Within HSE06, Ti3S (R-3c) is found to have a unit cell volume (hexagonal axes, 24 atoms) of 401.5 Å³ and a volume per atom of 16.73 Å³.
Within LDA, InAl2NAs2 (Cm) is found to have a cell volume V of 225.6 Å³, a number of formula units Z of 2 and a volume per atom of 18.80 Å³.
Within HSE06, BiBaSe₂F (P4/nmm) is found to have a cell volume of 271.7 Å³ and a number of formula units Z of 2.
Within r²SCAN, Hg₃Rh₅Fe₂Mn₂ (Pmmm) is found to have a unit cell volume (Z = 1) of 193.1 Å³.